DFT results

When RbTlFeCrVO5(PO4) (C2/m) is calculated with r²SCAN+U (remark: the magnetic order is undecided), the net moment is 0.00 μB/formula unit.
We ran r2SCAN on Rb2ZnGeSe4 (I-42m) and found that its magnetic moment is 0.00 μB per formula unit.
When MnScO3 (Pnma) is calculated with r²SCAN+U, the net moment per formula unit is 4.0 μB.
When TiSiAs (I4/mmm) is calculated with r2SCAN, the total magnetic moment per formula unit is 0.00 μB.
We ran r²SCAN+D4 on germanium(II) selenide (Ama2) and found that its total spin moment is 0.00 μB per formula unit.
When RbNi18Al12Te2 (P4/mmm) is calculated with r2SCAN, the total spin moment is 0.00 μB/formula unit.
We ran PBEsol on Ti6CrOsRu4 (Immm) and found that its net moment is 0.28 μB/formula unit.
We ran r²SCAN+rVV10 on LaMg3InAs4 (P3m1) and found that its magnetic moment per formula unit is 0.00 μB.
When Na3Ag2In9 (Immm) is calculated with r2SCAN, the magnetic moment per formula unit is 0.00 μB.
We ran PBE on LaRhPd2 (P4/mmm) and found that its magnetic moment is 0.00 μB/formula unit.
When CaSO4 (P-3) is calculated with r2SCAN, the total magnetic moment is 0.00 μB per formula unit.
We ran r²SCAN+U on Ti3O4 (I41md) and found that its net moment per formula unit is 0.00 μB.
When TiNiAs (Pnma) is calculated with r2SCAN, the magnetic moment is 0.00 μB/formula unit.
When ThZrIr2Sb2 (P21/m) is calculated with r²SCAN+D4, the total magnetic moment per formula unit is 0.00 μB.
We ran r²SCAN+rVV10 on Bi2InTe3 (P3m1) and found that its magnetic moment is 0.00 μB/formula unit.
We ran r2SCAN on ZrTiC (Imma) and found that its magnetic moment per formula unit is 0.00 μB.
We ran PBEsol on Sc2ON (I41/amd) and found that its magnetic moment is 0.00 μB per formula unit.
We ran r²SCAN+rVV10 on Li2TlNp3Se6 (C2/m) and found that its magnetic moment is 0.00 μB/formula unit.
When Ti2RuC (I4mm) is calculated with r2SCAN, the net moment per formula unit is 0.00 μB.
We ran PBE on TlCrCl3 (I4/m) and found that its total magnetic moment is 0.00 μB/formula unit.
We ran r2SCAN on Sr5O3 (I4/mmm) and found that its net moment per formula unit is 0.00 μB.
We ran r2SCAN on CoNi2 (Immm) and found that its total spin moment per formula unit is 3.20 μB.
We ran r2SCAN on ThMn3Al2 (P6/mmm) and found that its total magnetic moment per formula unit is 0.00 μB.
We ran r2SCAN on CaZn(SeCN)4 (P1) and found that its magnetic moment is 0.00 μB/formula unit.